Computed values

BaSn<sub>2</sub>Ge<sub>4</sub> in Cmcm was studied in r2SCAN+rVV10, where its ΔE<sub>f</sub> equals -0.24 eV/atom.

Within r²SCAN, IrBeSi in F-43m is found to have a ΔE<sub>f</sub> of -0.42 eV/atom.

K<sub>3</sub>Na<sub>2</sub>Th<sub>2</sub>F<sub>13</sub> in Amm2 was studied in r²SCAN, where its ΔE<sub>f</sub> equals -3.73 eV/atom.

Within r²SCAN, TaHfWC<sub>3</sub> in I4mm is found to have a ΔE<sub>f</sub> of -0.56 eV/atom.

La<sub>2</sub>GaAlO<sub>6</sub> in R-3 was studied in LDA, where its ΔE<sub>f</sub> equals -3.44 eV/atom.

CoIrBe2 in Fm-3m was studied in r²SCAN, where its ΔE<sub>f</sub> equals -0.41 eV/atom.

Within r²SCAN, HoAgSe<sub>2</sub> in R3m is found to have a ΔE<sub>f</sub> of -1.40 eV/atom.

FeGeS in P2<sub>1</sub>/c was studied in r²SCAN, where its ΔE<sub>f</sub> equals -0.18 eV/atom.